Q: What does r²SCAN+rVV10 give for orthorhombic AgLaSe₃Sr in Pnma?
A: The maximum phonon wavenumber is 201 1/cm, the maximum ω_LO(Γ) is 201 1/cm, the phonon band center is 115 1/cm, the Debye characteristic temperature from the first moment of the phonon spectrum is 220 K, the width of the widest forbidden frequency range between phonon bands is 0 1/cm and the E_ZPE is 21.3 meV/atom.

Task: estimate the r2SCAN result for hexagonal In₃Ti₅ in P6₃/mcm.
Answer: density of states N(E) averaged over approximately E_F ± 0.4 eV 1.074 states/eV per atom

Q: What does r²SCAN shifted to the HSE06 gap give for triclinic B₆Ba₂O₁₂Zn in P1̄?
A: The direct-transition absorption onset at α = 1 × 10⁴ cm⁻¹ is 6.76 eV, the theoretical onset energy in excess of the band gap E_g is 0.73 eV, the direct-transition absorption onset at α = 10 × 10⁴ cm⁻¹ is 7.93 eV, the α_dir(589 nm) is 0.00 per μm and the ideal solar cell efficiency for a 0.5 μm thick absorber with direct absorption only is 0.0 %.

Task: estimate the r2SCAN result for tetragonal Mo₃RuV₄ in P4/mmm.
Answer: volume-normalized absorption cross section of a small nanosphere in water (400–700 nm) 9.1 μm²/μm³ and volume-normalized absorption cross section of a small nanosphere in water (700–1350 nm) 3.6 μm²/μm³